AgVO3 (silver metavanadate) [R-3, No. 148] by r²SCAN => first moment of the normalized silver partial phonon density of states 92 cm-1, first moment of the normalized vanadium partial phonon density of states 338 cm-1, first moment of the normalized oxygen partial phonon density of states 424 cm-1
MoN2 (molybdenum dinitride) [P6_3/mmc, No. 194], +2.4% [11-20] uniaxial strain by PBEsol => lowest optical phonon frequency at Γ (imaginary shown as negative) 159.5 cm-1, direction-averaged lattice contribution to the thermal conductivity at 300 K 115.9 W/m-K, basal-plane (⊥ c) lattice thermal conductivity at T = 300 K 114.7 W/m-K, lattice thermal conductivity κ_L along c at 300 K 118.3 W/m-K, average lattice thermal conductivity of the isotopically pure crystal at 300 K 159.4 W/m-K